Simulation summary

Task: estimate the r²SCAN result for Ca5GaIn4 (P4/mmm).
Answer: resistivity × MFP, worst axis 14.8 ×10⁻¹⁶ Ω m²

Task: estimate the r²SCAN+rVV10 result for C4H6AgN3O5 (Pnma).
Answer: ⟨V_Bader⟩(Ag) 19.1 Å³, ⟨V_Bader⟩(C) 6.6 Å³, ⟨V_Bader⟩(O) 14.6 Å³, ⟨V_Bader⟩(N) 11.1 Å³ and ⟨V_Bader⟩(H) 4.6 Å³

Task: estimate the r²SCAN result for NbRuTa4 (P4/mmm).
Answer: interband part of Im ε(ω) at a photon energy of 0.5 eV 70, interband part of Im ε(ω) at a photon energy of 0.75 eV 53, interband part of Im ε(ω) at a photon energy of 1 eV 43, interband part of Im ε(ω) at a photon energy of 1.25 eV 35, interband part of Im ε(ω) at a photon energy of 1.5 eV 31 and interband part of Im ε(ω) at a photon energy of 2 eV 25

Q: What does r²SCAN give for hexagonal Ga2S3 (P61)?
A: The frequency of the highest polar LO mode is 427 cm⁻¹.
Measurements on Ga2S3 (γ, F-43m) find a zone-centre LO phonon of 10.8 THz (298 K, infrared reflectivity).

Task: estimate the r²SCAN result for AlC2PV4 (P-6m2).
Answer: lightness in the CIE L*a*b* color space 76, CIE a* -1, color parameter b* 3 and CIELAB chroma C* 3

Task: estimate the r²SCAN result for MgHfPd4Zn2 (P4/mmm).
Answer: bare intraband plasma frequency ħω_p 5.64 eV, minimum Drude plasma frequency over polarization directions 3.87 eV, lowest-energy plasmon 12.20 eV, LSPR quality factor −ε′/ε″ (λ = 633 nm) 0.17, opaque-surface solar absorptance α_sol 39 % and T_vis of a 10 nm film 36 %

Q: What does r²SCAN give for GaLiO8W2 (P2/c)?
A: The first moment of the normalized lithium partial phonon density of states is 289 cm⁻¹, the first moment of the normalized gallium partial phonon density of states is 221 cm⁻¹, the first moment of the normalized tungsten partial phonon density of states is 194 cm⁻¹ and the first moment of the normalized oxygen partial phonon density of states is 487 cm⁻¹.

Task: estimate the r²SCAN+rVV10 result for PtCoO2 (0001) deposited on Mg2Sn (111) (remark: this method failed a lab check: work of separation).
Answer: work of separation per unit area 3.58 J m⁻²

Q: What does HSE06 give for KTl3Cr2V2Cl10F2 (P1)?
A: The theoretical band gap Eg is 2.7 eV.

Task: estimate the r²SCAN+rVV10 result for CsK2Po4Ta (I-42m).
Answer: ⟨V_Bader⟩(Cs) 39.8 Å³, ⟨V_Bader⟩(K) 24.6 Å³, ⟨V_Bader⟩(Ta) 20.8 Å³ and ⟨V_Bader⟩(Po) 58.5 Å³

Task: estimate the r²SCAN+rVV10 result for C17H16N4 (Pc).
Answer: bulk modulus B0 12 GPa

Task: estimate the r²SCAN result for O5Sc2Ti (Cmc21).
Answer: bulk modulus B0 173 GPa

Task: estimate the r²SCAN+rVV10 result for NbS6V (Pm).
Answer: net spin moment 0.0 μ_B/atom

Task: estimate the r²SCAN result for CsHf3N16ScZr8 (P-3m1).
Answer: ΔEf -1.6 eV atom⁻¹

Task: estimate the r²SCAN+rVV10 shifted to the HSE06 gap result for CaGeSn2Te4 (P2/m).
Answer: static refractive index n(0) 4.91, ε_inf 24.1, n at 589 nm 4.98, zero-frequency electronic birefringence Δn(0) 0.218, birefringence value (Δn) at λ = 589 nm 0.809 and direct-transition absorption onset at α = 1 × 10⁴ cm⁻¹ 0.83 eV

Q: What does r²SCAN give for FeB-type SiZr (001) (SiZr-terminated, with SiZr beneath)?
A: The isotropic surface stress f (tensile positive) is 0.9 N/m.

Q: What does r²SCAN+rVV10 give for glassy Hf0.64Al0.36O1.82 (remark: a learned potential made the glass; this method failed its lab check; its conductivities tend to be low)?
A: The Allen-Feldman thermal conductivity at 300 K is 0.865 W/(m·K) and the thermal diffusivity (300 K) is 0.342 mm²/s.

Q: What does PBE0 give for Mg on Hf's site next to a vacancy of O in monoclinic HfO2 (P21/c) (remark: at or just beyond a band edge in HSE06)?
A: The (-2/-3) charge transition level above the VBM is 6.18 eV and the (-2/-3) charge transition level below the CBM is 0.27 eV.

Task: estimate the r²SCAN+D3(BJ) result for Br replacing S (Br_S) (site 3 of 7) in S7SeSn3Zr (P1) (1 in 14).
Answer: unit cell dimension a 3.685 Å, b lattice parameter 6.499 Å, c lattice constant 12.55 Å, average distance from the dopant site to its 3 nearest neighbors 2.849 Å and per-atom volume change ΔV/V0 2.251 %

Task: estimate the PBEsol result for InO2SY (P4mm).
Answer: lowest optical-branch frequency at the BZ center (negative for an imaginary mode) 124.2 cm⁻¹, direction-averaged optical dielectric constant 5.124, direction-averaged lattice contribution to the thermal conductivity at 300 K 11.18 W/(m·K), in-plane (⊥ c) lattice thermal conductivity at 300 K 12.76 W/(m·K), c-axis component of the lattice thermal conductivity tensor at 300 K 8.015 W/(m·K) and mean κ_lat of the monoisotopic crystal at T = 300 K 11.21 W/(m·K)

Q: What does r²SCAN give for Fe2InTc (I4/mmm) (remark: the magnetic order is undecided)?
A: The maximum local magnetic moment is 2.77 Bohr magnetons, the μ0M is 0.87 T, the magnitude of the spin polarization at the Fermi level is 14 % and the min(E_non-FM) − EFM is 0.0 meV per magnetic atom.

Q: What does r²SCAN give for AmCs3F8 (I4/mmm)?
A: The local magnetic moment on Am is 3.82 Bohr magnetons.

Task: estimate the r²SCAN result for HfTiP (P-62m).
Answer: ΔEf -1.2 eV atom⁻¹

Task: estimate the r²SCAN result for In3Pd2Rh (P4/mmm).
Answer: μ0M 0.015 T and spin polarization of the density of states at the Fermi level 9 %